Simulation summary

Formula, Space group, System, Method, Remark, Result
VNb2N3, Cm, on the lattice of TaNb2N3, HSE06, -, density of states within about 0.2 eV of the Fermi energy 0.045 states/eV per atom
Ti4IrPt, P4/mmm, -, r²SCAN, -, phonon-limited basal-plane resistivity at room temperature 16.13 micro-ohm cm; phonon resistivity ρ_ph parallel to c at room temperature 29.25 micro-ohm cm; dimensionless electron–phonon coupling λ_el-ph 0.315; 300 K electron mean free path 7.258 nm
Sr3Pt7B2, R-3m, -, r²SCAN, -, 400–700 nm absorption cross section per volume of a sphere in water in the small-particle limit 21 μm²/μm³; 700–1350 nm absorption cross section per volume of a sphere in water in the small-particle limit 3.9 μm²/μm³
Ca2MnTiO6, P2_1/c, -, Boltzmann equation in the hybrid HSE06, without scattering by spins, highest-to-lowest directional ratio of lattice thermal conductivity κ_l at room temperature obtained by solving the BTE with HSE06 1.09; lowest directional lattice thermal conductivity at room temperature from the Boltzmann transport equation with HSE06 6.26 W/m·K; average lattice thermal conductivity at room temperature (HSE06) 6.5 W/m·K
TiSnSe, P4/nmm, -, r²SCAN, -, interband part of Im ε(ω) at a photon energy of 3 eV 25; interband part of Im ε(ω) at a photon energy of 5 eV 9.6
Mg14ZnNiO16, Pmmm, -, r2SCAN+U shifted to the HSE06 gap, -, zero-frequency electronic refractive index 1.73; high-frequency relative permittivity 2.99; 589 nm refractive index 1.75; birefringence in the long-wavelength limit 0.014; birefringence (λ = 589 nm) 0.016; ν_d 57
platinum diselenide, R-3m, at 600 K, r2SCAN+rVV10, -, "median speed of the phonons responsible for heat conduction along the hardest heat-flow direction 0.70 km s⁻¹; median phonon lifetime (heat-carrying modes, minimum-κ direction) 32 ps"
ZrMnGe2, P4/nmm, "(101) slab, 10.4 Å film", r2SCAN+rVV10, -, vacuum work function 4.8 eV
CaNiGe2, Cmcm, -, BLYP, doubtful: it includes the strain energy of another functional's geometry, formation energy -0.5 eV/atom
C10Br8N2, P2_1/c, -, r2SCAN+D3(BJ), -, lowest optical-branch frequency at the BZ center (negative for an imaginary mode) 13.40 cm-1
HfRhCuAl, F-43m, "(110) surface, 8.8 Å film", PBEsol, -, surface energy 1.8 J/m²
La2In2Ga, C2/m, -, r²SCAN, -, unscreened Drude plasma frequency ħω_p 2.10 eV; unscreened plasma energy (minimum over polarisation directions) 1.86 eV; energy of the lowest-lying plasmon 12.02 eV; solar energy absorption of an opaque layer 48 %; luminous transmittance T_lum for a 10 nm thin film 26 %; width of the hyperbolic region 0.00 eV
Lu2CCl2, R-3m, holes, HSE06 + spin-orbit coupling, -, maximum S²σ/τ at room temperature 26 ×10¹⁰ W/(m K² s); maximum S²σ/τ at 600 K 68 ×10¹⁰ W/(m K² s); maximum S²σ/τ at 900 K 85 ×10¹⁰ W/(m K² s)
BaSi2P2, P4_2mc, -, r²SCAN, -, wavenumber of the most intense Raman band 275 cm-1; percentage contribution of the strongest mode to the total integrated Raman intensity 20; Raman efficiency of the strongest peak 1300 ×10⁻⁹ per cm per sr; combined scattering efficiency of all Raman-active modes 6600 ×10⁻⁹ per cm per sr; isotropic average of the electronic dielectric tensor 9.70
C11H9N5S, P-1, -, r2SCAN+rVV10, -, density of states effective mass for electrons 11 mₑ; N_c at room temperature 9.5e+20 cm⁻³; energy separation to the next conduction band 0.19 eV; hole effective mass m_p* 12 mₑ; density-of-states mass m_d* for holes 10 mₑ; VB effective density of states at room temperature 8e+20 cm⁻³
BaSrSiO4, P212121, -, r²SCAN, -, magnitude of the Sr quadrupole coupling constant 35.7 MHz; maximum strontium nuclear quadrupole resonance (NQR) frequency 5.88 MHz; V_zz(Si) -1.01 ×10²¹ V/m²; η of the EFG at Si 0.30